Simulation summary

Within r2SCAN with HSE06 band edges, a Ni-for-Sc substitution (Ni_Sc) in pyrochlore scandium pyrosilicate [Fd-3m, no. 227] is found to have a zero-phonon energy for electron capture at a centre of charge 0 of 4.32 eV, a structural relaxation energy after a defect of charge 0 captures an electron of 0.74 eV, a mean energy of the phonons coupled to electron capture by a center of charge 0 of 79 meV, a lower-bound estimate of the Huang–Rhys parameter S for electron trapping in charge state 0 of 9.4, a classical energy barrier to non-radiative electron capture by the defect in charge state 0 of 4.32 eV and an emission peak energy for radiative electron capture in charge state 0 of 3.58 eV.

Within r2SCAN with HSE06 band edges, Nd vacancy in Nd(IO3)3 [P21/c] (remark: further charges may be stable) is found to have a zero-phonon energy for electron capture at a centre of charge +1 of 2.75 eV, a structural relaxation energy after a defect of charge +1 captures an electron of 1.30 eV, a mean energy of the phonons coupled to electron capture by a center of charge +1 of 61 meV, a classical energy barrier to non-radiative electron capture by the defect in charge state +1 of 0.41 eV, an emission peak energy for radiative electron capture in charge state +1 of 1.46 eV and a PL FWHM (300 K, electron capture, initial charge +1) of 0.73 eV.

Within r2SCAN+rVV10 with HSE06 band edges, P vacancy in AgScP2S6 [P-31c] is found to have an E_ZPL (hole capture, initial charge 0) of 1.49 eV, a lattice relaxation energy for hole capture by the 0 charge state of 0.95 eV, an average phonon energy ⟨ħω⟩ for hole trapping at a defect of charge 0 of 18 meV, a lower bound on the Huang–Rhys factor S for hole capture in charge state 0 of 53.6 and a classical energy barrier for hole capture by multiphonon emission at charge 0 of 0.07 eV.

Within r2SCAN with HSE06 band edges, F on O's site in BaMgTe2O7 [Ama2] (site 8c at 0.01 0.34 0.81) is found to have an E_ZPL (hole capture, initial charge -1) of 2.30 eV, a lattice relaxation energy for hole capture by the -1 charge state of 1.03 eV, an average phonon energy ⟨ħω⟩ for hole trapping at a defect of charge -1 of 49 meV, a lower bound on the Huang–Rhys factor S for hole capture in charge state -1 of 20.8, a classical energy barrier for hole capture by multiphonon emission at charge -1 of 0.40 eV and an emission peak energy for radiative hole capture in charge state -1 of 1.27 eV.

Within r2SCAN with HSE06 band edges, the O self-interstitial (O_i) in moganite (silicon(IV) oxide) [C2/c, no. 15] is found to have a zero-phonon energy for electron capture at a centre of charge 0 of 3.98 eV.

Interstitial O in zircon-type LuVO4 [I41/amd] was studied in r2SCAN with HSE06 band edges, where its E_ZPL (hole capture, initial charge -2) equals 3.06 eV, its lattice relaxation energy for hole capture by the -2 charge state equals 1.27 eV, its average phonon energy ⟨ħω⟩ for hole trapping at a defect of charge -2 equals 46 meV, its lower bound on the Huang–Rhys factor S for hole capture in charge state -2 equals 27.7, its classical energy barrier for hole capture by multiphonon emission at charge -2 equals 0.63 eV and its emission peak energy for radiative hole capture in charge state -2 equals 1.79 eV.

A Cl-for-O substitution (Cl_O) in WO(P2O7) [C2/m, no. 12] (4i Wyckoff site with reduced coordinates (0.01, 0, 0.76)) was studied in r2SCAN+rVV10 with HSE06 band edges (remark: further charges may be stable), where its E_ZPL (hole capture, initial charge 0) equals 2.52 eV, its lattice relaxation energy for hole capture by the 0 charge state equals 0.72 eV, its average phonon energy ⟨ħω⟩ for hole trapping at a defect of charge 0 equals 110 meV, its lower bound on the Huang–Rhys factor S for hole capture in charge state 0 equals 6.6, its classical energy barrier for hole capture by multiphonon emission at charge 0 equals 1.13 eV and its emission peak energy for radiative hole capture in charge state 0 equals 1.80 eV.

Cl on O's site in KNb3O8 [Cmcm] (site 8f at 0 0.43 0.56) was studied in r2SCAN with HSE06 band edges (remark: further charges may be stable), where its E_ZPL (hole capture, initial charge 0) equals 3.58 eV, its lattice relaxation energy for hole capture by the 0 charge state equals 0.74 eV, its average phonon energy ⟨ħω⟩ for hole trapping at a defect of charge 0 equals 88 meV, its lower bound on the Huang–Rhys factor S for hole capture in charge state 0 equals 8.4, its classical energy barrier for hole capture by multiphonon emission at charge 0 equals 2.73 eV and its emission peak energy for radiative hole capture in charge state 0 equals 2.84 eV.

Within r2SCAN with HSE06 band edges, a vacant Sn site (Va_Sn) in Be2SnGeP4 [I-4, no. 82] is found to have a zero-phonon energy for electron capture at a centre of charge +1 of 1.14 eV, a structural relaxation energy after a defect of charge +1 captures an electron of 0.41 eV, an emission peak energy for radiative electron capture in charge state +1 of 0.73 eV and a PL FWHM (300 K, electron capture, initial charge +1) of 0.36 eV.

Within r2SCAN with HSE06 band edges, the N self-interstitial (N_i) in B1 aluminium nitride is found to have a zero-phonon energy for electron capture at a centre of charge 0 of 3.82 eV, a structural relaxation energy after a defect of charge 0 captures an electron of 0.97 eV, a mean energy of the phonons coupled to electron capture by a center of charge 0 of 119 meV, a lower-bound estimate of the Huang–Rhys parameter S for electron trapping in charge state 0 of 8.2, a classical energy barrier to non-radiative electron capture by the defect in charge state 0 of 2.09 eV and an emission peak energy for radiative electron capture in charge state 0 of 2.85 eV.

Within r2SCAN with HSE06 band edges, a N-for-O substitution (N_O) in Bi12SiO20 (bismuth silicon oxide) [I23, no. 197] (8c site (0.2, 0.2, 0.2)) (remark: further charges may be stable) is found to have a zero-phonon energy for electron capture at a centre of charge 0 of 2.63 eV, a structural relaxation energy after a defect of charge 0 captures an electron of 0.98 eV, a mean energy of the phonons coupled to electron capture by a center of charge 0 of 33 meV, a lower-bound estimate of the Huang–Rhys parameter S for electron trapping in charge state 0 of 29.7, a classical energy barrier to non-radiative electron capture by the defect in charge state 0 of 0.69 eV and an emission peak energy for radiative electron capture in charge state 0 of 1.65 eV.

Within hybrid DFT (HSE06), a N-for-Te substitution (N_Te) in 2H-molybdenum(IV) telluride [P6_3/mmc, no. 194] is found to have a zero-phonon energy for electron capture at a centre of charge 0 of 0.65 eV, a structural relaxation energy after a defect of charge 0 captures an electron of 0.04 eV, an emission peak energy for radiative electron capture in charge state 0 of 0.61 eV and a PL FWHM (300 K, electron capture, initial charge 0) of 0.11 eV.

N vacancy in Al3O3N [R-3m] was studied in r2SCAN with HSE06 band edges (remark: further charges may be stable), where its zero-phonon energy for electron capture at a centre of charge +2 equals 4.13 eV, its structural relaxation energy after a defect of charge +2 captures an electron equals 1.47 eV, its mean energy of the phonons coupled to electron capture by a center of charge +2 equals 72 meV, its lower-bound estimate of the Huang–Rhys parameter S for electron trapping in charge state +2 equals 20.6, its classical energy barrier to non-radiative electron capture by the defect in charge state +2 equals 1.20 eV and its emission peak energy for radiative electron capture in charge state +2 equals 2.66 eV.

Within r2SCAN+rVV10 with HSE06 band edges, a Li-for-Zn substitution (Li_Zn) in MgZnSe2 [Pmn2_1, no. 31] (remark: further charges may be stable) is found to have a zero-phonon energy for electron capture at a centre of charge 0 of 2.39 eV, a structural relaxation energy after a defect of charge 0 captures an electron of 0.52 eV, a mean energy of the phonons coupled to electron capture by a center of charge 0 of 27 meV, a lower-bound estimate of the Huang–Rhys parameter S for electron trapping in charge state 0 of 19.4, a classical energy barrier to non-radiative electron capture by the defect in charge state 0 of 1.68 eV and an emission peak energy for radiative electron capture in charge state 0 of 1.87 eV.

Within r2SCAN with HSE06 band edges, a vacant Ag site (Va_Ag) in AgSnO(AsO4) [C2/c, no. 15] (remark: further charges may be stable) is found to have a zero-phonon energy for electron capture at a centre of charge 0 of 1.23 eV, a structural relaxation energy after a defect of charge 0 captures an electron of 0.80 eV, a mean energy of the phonons coupled to electron capture by a center of charge 0 of 53 meV, a lower-bound estimate of the Huang–Rhys parameter S for electron trapping in charge state 0 of 15.2 and a classical energy barrier to non-radiative electron capture by the defect in charge state 0 of 0.06 eV.

Within r2SCAN+rVV10 with HSE06 band edges, Pb on Se's site in rock-salt PbSe [Fm-3m] is found to have a zero-phonon energy for electron capture at a centre of charge +1 of 0.39 eV, a structural relaxation energy after a defect of charge +1 captures an electron of 0.25 eV, a mean energy of the phonons coupled to electron capture by a center of charge +1 of 13 meV, a lower-bound estimate of the Huang–Rhys parameter S for electron trapping in charge state +1 of 18.8 and a classical energy barrier to non-radiative electron capture by the defect in charge state +1 of 0.02 eV.

The Ga self-interstitial (Ga_i) in hexagonal digallium trisulfide [P6_1, no. 169] was studied in r2SCAN with HSE06 band edges, where its zero-phonon energy for electron capture at a centre of charge +2 equals 1.48 eV, its structural relaxation energy after a defect of charge +2 captures an electron equals 1.01 eV, its mean energy of the phonons coupled to electron capture by a center of charge +2 equals 17 meV, its lower-bound estimate of the Huang–Rhys parameter S for electron trapping in charge state +2 equals 58.5 and its classical energy barrier to non-radiative electron capture by the defect in charge state +2 equals 0.06 eV.

Within r2SCAN with HSE06 band edges, O vacancy in PbZrO4 [I41/a] (remark: further charges may be stable) is found to have an E_ZPL (hole capture, initial charge 0) of 1.79 eV, a lattice relaxation energy for hole capture by the 0 charge state of 0.80 eV, an average phonon energy ⟨ħω⟩ for hole trapping at a defect of charge 0 of 38 meV, a classical energy barrier for hole capture by multiphonon emission at charge 0 of 0.31 eV, an emission peak energy for radiative hole capture in charge state 0 of 0.99 eV and a free-to-bound emission linewidth at 300 K (hole capture in charge state 0) of 0.52 eV.

The N self-interstitial (N_i) in Sr5Ti2N6 [C2/c, no. 15] was studied in r2SCAN with HSE06 band edges, where its E_ZPL (hole capture, initial charge -1) equals 1.62 eV, its lattice relaxation energy for hole capture by the -1 charge state equals 0.65 eV, its average phonon energy ⟨ħω⟩ for hole trapping at a defect of charge -1 equals 72 meV, its lower bound on the Huang–Rhys factor S for hole capture in charge state -1 equals 9.1, its classical energy barrier for hole capture by multiphonon emission at charge -1 equals 0.36 eV and its emission peak energy for radiative hole capture in charge state -1 equals 0.97 eV.

Within r2SCAN+rVV10 with HSE06 band edges, antisite Au on the Sr sublattice (Au_Sr) in SrAu2S2 [I4_1/amd, no. 141] is found to have a zero-phonon energy for electron capture at a centre of charge +1 of 1.48 eV, a structural relaxation energy after a defect of charge +1 captures an electron of 0.78 eV, an emission peak energy for radiative electron capture in charge state +1 of 0.70 eV and a PL FWHM (300 K, electron capture, initial charge +1) of 0.48 eV.

Within r2SCAN with HSE06 band edges, the Li self-interstitial (Li_i) in Li4SeO5 [C2/c, no. 15] (remark: further charges may be stable) is found to have an E_ZPL (hole capture, initial charge 0) of 3.60 eV, a lattice relaxation energy for hole capture by the 0 charge state of 1.96 eV, an average phonon energy ⟨ħω⟩ for hole trapping at a defect of charge 0 of 65 meV, a lower bound on the Huang–Rhys factor S for hole capture in charge state 0 of 30.2, a classical energy barrier for hole capture by multiphonon emission at charge 0 of 0.34 eV and an emission peak energy for radiative hole capture in charge state 0 of 1.64 eV.

Interstitial H in Ba4TiSb4 [P42/nmc] was studied in r2SCAN+rVV10 with HSE06 band edges, where its E_ZPL (hole capture, initial charge 0) equals 0.69 eV, its lattice relaxation energy for hole capture by the 0 charge state equals 0.22 eV, its average phonon energy ⟨ħω⟩ for hole trapping at a defect of charge 0 equals 22 meV, its lower bound on the Huang–Rhys factor S for hole capture in charge state 0 equals 9.9, its classical energy barrier for hole capture by multiphonon emission at charge 0 equals 0.25 eV and its emission peak energy for radiative hole capture in charge state 0 equals 0.47 eV.

A Mn-for-Mg substitution (Mn_Mg) in Mg2SeS [P3m1, no. 156] (1b site (1/3, 2/3, 0.48)) was studied in r2SCAN with HSE06 band edges, where its zero-phonon energy for electron capture at a centre of charge +1 equals 3.34 eV, its structural relaxation energy after a defect of charge +1 captures an electron equals 0.42 eV, its mean energy of the phonons coupled to electron capture by a center of charge +1 equals 33 meV and its emission peak energy for radiative electron capture in charge state +1 equals 2.92 eV.

Within r2SCAN with HSE06 band edges, a N-for-Se substitution (N_Se) in Mg6SeS5 [C2/m, no. 12] (remark: further charges may be stable) is found to have a zero-phonon energy for electron capture at a centre of charge 0 of 2.94 eV, a structural relaxation energy after a defect of charge 0 captures an electron of 1.13 eV, a mean energy of the phonons coupled to electron capture by a center of charge 0 of 33 meV, a lower-bound estimate of the Huang–Rhys parameter S for electron trapping in charge state 0 of 34.2, a classical energy barrier to non-radiative electron capture by the defect in charge state 0 of 0.73 eV and an emission peak energy for radiative electron capture in charge state 0 of 1.81 eV.